Simulation summary

Task: estimate the r²SCAN+rVV10 result for amorphous 86Ta$_2$O$_5$-14Nb$_2$O$_5$ (mol%) (remark: a learned potential made the glass).
Answer: glass-limit thermal conductivity at 300 K from Cahill's formula 0.75 W/mK, high-temperature minimum thermal conductivity (Cahill model) 0.81 W/mK, longitudinal wave velocity 4.04 km s⁻¹ and transverse speed of sound 2.19 km s⁻¹

Q: What does r²SCAN+rVV10 give for amorphous Ge$_{37}$Se$_{49}$Te$_{14}$ (remark: a learned potential made the glass; its conductivities tend to be high)?
A: The glass-limit thermal conductivity at 300 K from Cahill's formula is 0.28 W/mK, the high-temperature minimum thermal conductivity (Cahill model) is 0.29 W/mK, the longitudinal wave velocity is 2.39 km s⁻¹ and the transverse speed of sound is 1.32 km s⁻¹.

Q: What does r²SCAN+rVV10 give for amorphous Si$_{0.7}$Al$_{0.3}$O$_{1.463}$N$_{0.258}$ (remark: a learned potential made the glass)?
A: The glass-limit thermal conductivity at 300 K from Cahill's formula is 1.2 W/mK, the high-temperature minimum thermal conductivity (Cahill model) is 1.5 W/mK, the longitudinal wave velocity is 7.03 km s⁻¹ and the transverse speed of sound is 4.06 km s⁻¹.

Q: What does r²SCAN+rVV10 give for amorphous Ge$_{50}$As$_{14}$Te$_{26}$Se$_{10}$ (remark: a learned potential made the glass; its conductivities tend to be high)?
A: The glass-limit thermal conductivity at 300 K from Cahill's formula is 0.36 W/mK, the high-temperature minimum thermal conductivity (Cahill model) is 0.37 W/mK, the longitudinal wave velocity is 2.90 km s⁻¹ and the transverse speed of sound is 1.63 km s⁻¹.

Task: estimate the r²SCAN+rVV10 result for amorphous 51Al$_2$O$_3$-49Ta$_2$O$_5$ (mol%) (remark: a learned potential made the glass).
Answer: glass-limit thermal conductivity at 300 K from Cahill's formula 0.94 W/mK, high-temperature minimum thermal conductivity (Cahill model) 1.0 W/mK, longitudinal wave velocity 4.89 km s⁻¹ and transverse speed of sound 2.69 km s⁻¹

Q: What does r²SCAN+rVV10 give for amorphous Si$_{0.77}$Y$_{0.23}$O$_{0.809}$N$_{0.717}$ (remark: a learned potential made the glass)?
A: The glass-limit thermal conductivity at 300 K from Cahill's formula is 1.3 W/mK, the high-temperature minimum thermal conductivity (Cahill model) is 1.6 W/mK, the longitudinal wave velocity is 7.18 km s⁻¹ and the transverse speed of sound is 4.01 km s⁻¹.

Q: What does r²SCAN+rVV10 give for amorphous 61.3Al$_2$O$_3$-38.7TiO$_2$ (mol%) (remark: a learned potential made the glass)?
A: The glass-limit thermal conductivity at 300 K from Cahill's formula is 1.4 W/mK, the high-temperature minimum thermal conductivity (Cahill model) is 1.8 W/mK, the longitudinal wave velocity is 7.58 km s⁻¹ and the transverse speed of sound is 4.09 km s⁻¹.

Task: estimate the r²SCAN+rVV10 result for amorphous Si95Zr5 oxynitride with 95% N (remark: a learned potential made the glass).
Answer: glass-limit thermal conductivity at 300 K from Cahill's formula 1.5 W/mK, high-temperature minimum thermal conductivity (Cahill model) 2.3 W/mK, longitudinal wave velocity 9.48 km s⁻¹ and transverse speed of sound 5.45 km s⁻¹

Q: What does r²SCAN+rVV10 give for amorphous Hf$_{0.7}$La$_{0.3}$O$_{0.74}$N$_{0.74}$ (remark: a learned potential made the glass)?
A: The glass-limit thermal conductivity at 300 K from Cahill's formula is 0.79 W/mK, the high-temperature minimum thermal conductivity (Cahill model) is 0.86 W/mK, the longitudinal wave velocity is 4.55 km s⁻¹ and the transverse speed of sound is 2.35 km s⁻¹.

Q: What does r²SCAN+rVV10 give for amorphous C58H32B10 at 2.536 g/cm³ (remark: a learned potential made the glass; the glass is under strong stress)?
A: The glass-limit thermal conductivity at 300 K from Cahill's formula is 2.0 W/mK, the high-temperature minimum thermal conductivity (Cahill model) is 5.3 W/mK, the longitudinal wave velocity is 13.7 km s⁻¹ and the transverse speed of sound is 7.91 km s⁻¹.

Task: estimate the r²SCAN+rVV10 result for amorphous C$_{59}$H$_{41}$ (1.643 g/cc) (remark: a learned potential made the glass).
Answer: glass-limit thermal conductivity at 300 K from Cahill's formula 1.7 W/mK, high-temperature minimum thermal conductivity (Cahill model) 2.5 W/mK, longitudinal wave velocity 8.21 km s⁻¹ and transverse speed of sound 4.58 km s⁻¹

Q: What does r²SCAN+rVV10 give for amorphous 63.2HfO$_2$-33.2ZrO$_2$-3.6Y$_2$O$_3$ (mol%) (remark: a learned potential made the glass)?
A: The glass-limit thermal conductivity at 300 K from Cahill's formula is 0.98 W/mK, the high-temperature minimum thermal conductivity (Cahill model) is 1.1 W/mK, the longitudinal wave velocity is 5.29 km s⁻¹ and the transverse speed of sound is 2.67 km s⁻¹.

Task: estimate the r²SCAN+rVV10 result for amorphous Hf83Ti9Zr8 oxide (remark: a learned potential made the glass).
Answer: glass-limit thermal conductivity at 300 K from Cahill's formula 0.94 W/mK, high-temperature minimum thermal conductivity (Cahill model) 1.0 W/mK, longitudinal wave velocity 4.93 km s⁻¹ and transverse speed of sound 2.55 km s⁻¹

Q: What does r²SCAN+rVV10 give for amorphous Ge$_{25}$Si$_{22}$Se$_{53}$ (remark: a learned potential made the glass; its conductivities tend to be high)?
A: The glass-limit thermal conductivity at 300 K from Cahill's formula is 0.36 W/mK, the high-temperature minimum thermal conductivity (Cahill model) is 0.37 W/mK, the longitudinal wave velocity is 2.87 km s⁻¹ and the transverse speed of sound is 1.61 km s⁻¹.

Q: What does r²SCAN+rVV10 give for amorphous Ge$_{29}$Sn$_{12}$Si$_9$Te$_{50}$ (remark: a learned potential made the glass; its conductivities tend to be high)?
A: The glass-limit thermal conductivity at 300 K from Cahill's formula is 0.30 W/mK, the high-temperature minimum thermal conductivity (Cahill model) is 0.30 W/mK, the longitudinal wave velocity is 2.59 km s⁻¹ and the transverse speed of sound is 1.40 km s⁻¹.

Q: What does r²SCAN+rVV10 give for amorphous Si56Y31B13 oxide (remark: a learned potential made the glass)?
A: The glass-limit thermal conductivity at 300 K from Cahill's formula is 1.0 W/mK, the high-temperature minimum thermal conductivity (Cahill model) is 1.2 W/mK, the longitudinal wave velocity is 5.70 km s⁻¹ and the transverse speed of sound is 3.17 km s⁻¹.